PBEsol, with HSE06's band energies run on ordered Ge0.75Si0.25O2 in Immm, carriers: electrons finished: electron mobility μe along the most favorable axis, from full electron–phonon matrix elements = 440 cm²/Vs, product of the electron mobility and the 3/2 power of the relative DOS effective mass = 64 cm²/Vs, momentum relaxation time τm of electrons = 66 fs, magnitude of the Seebeck coefficient at an electron concentration of 10¹⁸ cm⁻³ in that model = 290 μV/K, acoustic phonon contribution to electron resistivity (to the nearest 5%) = 5 %, m*_DOS (electrons, HSE06 bands) = 0.32 mₑ
r²SCAN+rVV10 with HSE06 band edges run on cubic Ge (111)/α-GaGeTe (0001) interface finished: hole barrier from Ge into GaGeTe = 0.0917 eV, electron barrier from GaGeTe into Ge = -0.0413 eV
PBEsol run on Zr6ZnSb2 in P-62m, (10-10) surface, 13.2 Å film finished: computed electronic band gap = 0.0 eV
r²SCAN+rVV10 run on PbC10N2H8Br2 in C2/m finished: elastic constant C46 = -0.2 GPa
r²SCAN run on Cu2FMnO2 in P-1 finished: computed band gap on the k-point mesh, which may exceed the true gap (0 if below 0.1 eV) = 0.00 eV
r²SCAN run on Ti2BAs in Cmcm finished: electronic density of states near the Fermi level (within about 0.2 eV) = 0.430 states/eV per atom
r²SCAN run on Pt3Si4VY2 in P-4m2 finished: density of states at the Fermi energy = 0.22 per eV per atom
r²SCAN+U run on Mn3Ni2O8 in C2/m, (31-1) slab, top layer O, then MnO2, from the bulk band edges finished: surface electron affinity (EA) = 5.0 eV
PBEsol run on NbMoPtAl5 in Pmm2 finished: electronic density of states near the Fermi level (within about 0.2 eV) = 0.430 states/eV per atom, shear modulus (VRH average) = 89.75 GPa, Hill Young's modulus EH = 226.1 GPa, Poisson's ratio νH in the Hill approximation = 0.260, polycrystalline longitudinal sound velocity = 6.239 km s⁻¹, polycrystalline shear wave velocity = 3.556 km s⁻¹
r²SCAN run on Ca2IrCu in P4/mmm finished: avg. Bader charge (Ca) = 1.29 e, avg. Bader charge (Ir) = -1.64 e, avg. Bader charge (Cu) = -0.93 e
r²SCAN run on B3GeO7Rb in Pna2_1 finished: EFG Vzz (Rb) = -3.47 ×10²¹ V/m², Rb-site field-gradient asymmetry parameter = 0.75, size of the Rb NMR quadrupolar coupling CQ = 11.2 MHz, position of the highest-frequency peak in the rubidium NQR spectrum = 6.09 MHz, EFG Vzz (Ge) = -5.42 ×10²¹ V/m², Ge-site field-gradient asymmetry parameter = 0.87
Boltzmann equation in PET-MAD, on a structure that the potential relaxed and DFT didn't, with Al's mass set to 69.7 run on AlKP2Si7 in P2_1/m, temperature: 300, mass of: Al, mass: 69.7 finished: proportion of lattice thermal conductivity due to intermode tunnelling at 300 K (Boltzmann transport, ML interatomic potential, modified mass for one element) = 2.18 %, MLP-BTE ratio of four-phonon to total scattering for heat-conducting modes at T = 300 K, with the mass of one atomic species altered = 9.3 %, phonon MFP at 50% κL accumulation at 300 K from the MLIP-based BTE with the atomic mass of one element modified = 37.1 nm, lattice thermal conductivity along the a axis at 300 K from the Boltzmann transport equation using a machine learning interatomic potential, with the mass of one element altered = 12.24 W/mK, BTE-calculated LTC along the b axis at 300 K using a machine-learned force field with one element assigned a different mass = 16.74 W/mK, κ_lat,c (300 K, BTE, ML potential, mass substitution on one element) = 4.50 W/mK
r²SCAN run on InAsO4 in Pnma finished: EFG Vzz (In) = -13.2 ×10²¹ V/m², In-site field-gradient asymmetry parameter = 0.94, size of the In NMR quadrupolar coupling CQ = 246 MHz, position of the highest-frequency peak in the indium NQR spectrum = 37.8 MHz, EFG Vzz (As) = -3.83 ×10²¹ V/m², As-site field-gradient asymmetry parameter = 0.86
HSE06 run on GaRbTe2 in Ama2 finished: computed lowest direct band-gap energy E_dir = 2.142 eV, directional harmonic mean hole mass ⟨1/mh*⟩⁻¹ = 0.767 mₑ
r²SCAN run on luzonite Ga0.75Al0.25As finished: conduction-band effective mass = 0.09 mₑ
r²SCAN+U run on CrO24P6Ti3V2 in R3 finished: EFG Vzz (Cr) = 0.50 ×10²¹ V/m², Cr-site field-gradient asymmetry parameter = 0.00, size of the Cr NMR quadrupolar coupling CQ = 1.81 MHz, position of the highest-frequency peak in the chromium NQR spectrum = 0.905 MHz
r²SCAN run on Zr2Ta3Ir in P63/mmc finished: B0 = 187 GPa
r²SCAN run on BiK3O9Os2 in P-3m1 finished: avg. Bader charge (K) = 0.85 e, avg. Bader charge (Bi) = 2.09 e, avg. Bader charge (Os) = 2.54 e, avg. Bader charge (O) = -1.08 e
r²SCAN+rVV10 with HSE06 band edges run on bulk Janus 2H-molybdenum sulfoselenide, native S interstitial (S_{i}) (remark: further charges may be stable) finished: E_ZPL (hole capture, initial charge -2) = 0.96 eV, Franck–Condon relaxation energy on hole trapping by the -2 charge state = 0.13 eV, mean phonon energy ħω for hole capture at q = -2 = 16 meV, classical energy barrier for hole capture by multiphonon emission at charge -2 = 1.29 eV, free-to-bound emission peak (radiative hole capture, initial q = -2) = 0.83 eV, PL FWHM (300 K, hole capture, initial charge -2) = 0.20 eV
r²SCAN+U run on CrF7O2Tc2 in C2 finished: magnetization M = 0.0 μ_B/atom
r²SCAN run on InLa3Mg3Pd2 in P-62m finished: color coordinate L* = 82, CIELAB red-green coordinate a* = -2, b* value = 9, CIELAB chroma = 9
r²SCAN run on Cu9Mg3Y2 in C222 finished: interband part of Im ε(ω) at a photon energy of 3 eV = 11, interband part of Im ε(ω) at a photon energy of 5 eV = 5.1
r²SCAN + spin-orbit coupling run on palladous nitrate (Pd(NO3)2) in P2_1/c finished: intrinsic Seebeck coefficient along the direction of highest electrical conductivity at 900 K = 630 μV/K, thermopower S at 900 K (undoped, direction of second-highest electrical conductivity) = 628 μV/K, S (undoped, third-best conducting axis, 900 K) = 861 μV/K
r²SCAN run on Ni2Pt8Rh in P-1 finished: absolute value of the spin moment μS at the Ni site (SOC included) = 1.09 μ_B, absolute value of the spin moment μS at the Rh site (SOC included) = 0.73 μ_B, absolute value of the spin moment μS at the Pt site (SOC included) = 0.26 μ_B, net spin moment with SOC = 4.79 μB per formula unit